Calculated properties

With HSE06, we obtain for a substitutional zirconium impurity at the hafnium site next to a substitutional scandium impurity at the hafnium site in monoclinic hafnium dioxide [P2_1/c, monoclinic] a pair binding energy (Fermi energy at mid-gap, positive = bound) of 0.02 eV, a pair binding energy (Fermi energy at the conduction band edge, positive = bound) of -0.09 eV and a pair binding energy (neutral defects, positive = bound) of 0.00 eV. Calculations on a carbon vacancy defect next to a substitutional phosphorus impurity at the carbon site in 4H-carborundum [P6_3mc, hexagonal] with r²SCAN yield a pair binding energy (P_C^• + Vac_C^•• ⇌ (P_C–Vac_C)^•••, positive = bound) of -0.50 eV, a pair binding energy (P_C^• + Vac_C^• ⇌ (P_C–Vac_C)^••, positive = bound) of 0.26 eV, a pair binding energy (P_C^• + Vac_C^× ⇌ (P_C–Vac_C)^•, positive = bound) of 1.03 eV and a pair binding energy (P_C^• + Vac_C′′ ⇌ (P_C–Vac_C)′, positive = bound) of 2.00 eV. Calculations on a gallium vacancy defect next to a substitutional aluminum impurity at the gallium site in β-gallia [C2/m, monoclinic] with HSE06 (remark: the host may rearrange around Al_Ga–v_Ga(-2); Al_Ga–v_Ga can rearrange into a lower defect; the host may rearrange around v_Ga(-2); v_Ga can rearrange into a lower defect) yield a pair binding energy (Al_Ga^× + Vac_Ga′′ ⇌ (Al_Ga–Vac_Ga)′′, positive = bound) of 0.06 eV. Calculations on a substitutional hafnium impurity at the zirconium site next to a substitutional hafnium impurity at the zirconium site in monoclinic zirconium oxide [P2_1/c, monoclinic] with PBE0 yield a pair binding energy (Hf_Zr^× + Hf_Zr^× ⇌ (Hf_Zr–Hf_Zr)^×, positive = bound) of 0.00 eV. With HSE06, we obtain for a substitutional magnesium impurity at the aluminum site next to a substitutional calcium impurity at the aluminum site in sapphire (aluminium oxide) (remark: the host may rearrange around Ca_Al–Mg_Al(+2)) a pair binding energy (Fermi energy at the valence band edge, positive = bound) of 0.61 eV.